DFT results

Rb2CdI3Cl (space group Immm) by r2SCAN+D3(BJ) → conventional cell volume (14 atoms) 562.8 Å³
ordered InP0.5As0.5 (space group P-4m2) by PBE → conventional cell volume 111.5 Å³, number of atoms in the cell 4
CoCsS2 (space group Immm) by HSE06 → conventional cell volume (Z = 4) 489.5 Å³, volume per atom 30.59 Å³
KLaHf2O6 (space group Amm2) by PBEsol → conventional cell volume (20 atoms) 272.6 Å³
Ni3Pd3InSn (space group Pm) by PBEsol → conventional cell volume 113.3 Å³, number of atoms in the cell 8
Ga5InSe3Te3 (space group Cm) by LDA → conventional cell volume (24 atoms) 655.4 Å³, volume per atom 27.31 Å³
SrCo3O4 (space group Cmmm) by MACE-MPA-0 (machine-learned potential) → conventional cell volume (Z = 2) 233.4 Å³, volume per atom 14.59 Å³
ordered Ti0.5Zr0.5C (space group P4/mmm) by r2SCAN+D3(BJ)-ATM → conventional cell volume 46.53 Å³, number of atoms in the cell 4
V2ZnSn2 (space group P3m1) by r2SCAN → conventional cell volume 1451 Å³, number of atoms in the cell 75
Co2Ga3Mn (space group P4/mmm) by r2SCAN → conventional cell volume (6 atoms) 73.90 Å³, volume per atom 12.32 Å³
Co6ErGe4Sn2 (space group P6/mmm) by PBE → conventional cell volume 188.6 Å³, number of formula units Z 1, volume per atom 14.51 Å³
Ca5O6Sr (space group C2/m) by HSE06 → conventional cell volume (Z = 2) 344.6 Å³
CaN2V (space group R-3m) by PBEsol → conventional cell volume (hexagonal axes) 126.5 Å³, number of atoms in the cell 12
Ni3Sb4 (space group C2/m) by WC → conventional cell volume 260.2 Å³, number of formula units Z 2
Nb (space group Pm-3n) by r2SCAN → conventional cell volume 147.6 Å³, number of atoms in the cell 8, volume per atom 18.45 Å³
Ru2CoAl3 (space group Cmmm) by HSE06 → conventional cell volume (12 atoms) 150.8 Å³
Ba3Nb2O9Sr (space group P-3m1) by HSE06 → conventional cell volume (Z = 1) 234.5 Å³
Se2S (space group P3m1) by rev-vdW-DF2 → conventional cell volume (Z = 1) 66.45 Å³
AsBFe2Nd (space group Cmcm) by PBE → conventional cell volume (20 atoms) 295.6 Å³
CrH3O3 (space group R-3) by r2SCAN+U → conventional cell volume (hexagonal axes) 623.3 Å³, number of atoms in the cell 84
BaCaCoN2 (space group C2/m) by r2SCAN → conventional cell volume (20 atoms) 381.6 Å³, volume per atom 19.08 Å³
LiMgPdSn (space group F-43m) by MACE-MPA-0 (machine-learned potential) → conventional cell volume (16 atoms) 276.0 Å³, volume per atom 17.25 Å³
InTe (space group I4/mcm) by r2SCAN+SOC → conventional cell volume 533.4 Å³, number of atoms in the cell 16, volume per atom 33.34 Å³
HfO8Ti3 (space group C222) by PBEsol → conventional cell volume 287.2 Å³, number of formula units Z 2
cubic AlF3 by LDA → conventional cell volume 45.34 Å³, number of atoms in the cell 4
ordered GdSb0.5As0.5 (space group R-3m) by r2SCAN+rVV10 → conventional cell volume (hexagonal axes) 331.6 Å³, number of atoms in the cell 12, volume per atom 27.63 Å³
Ca2Cl3F (space group Pn-3m) by PBEsol → conventional cell volume 263.6 Å³, number of atoms in the cell 12
AsCs3Nb2Se11 (space group Cc) by PBE → conventional cell volume 2343 Å³, number of formula units Z 4
Au4InPt (space group P-6m2) by PBEsol → conventional cell volume 104.6 Å³, number of formula units Z 1, volume per atom 17.43 Å³
RhPd (space group I41/amd) by HSE06 → conventional cell volume 113.0 Å³, number of atoms in the cell 8
Ge2Te3 (space group P-31m) by r2SCAN → conventional cell volume 308.3 Å³, number of formula units Z 2, volume per atom 30.83 Å³
BiS5Sc3Se (space group P21/m) by PBEsol → conventional cell volume 415.2 Å³, number of atoms in the cell 20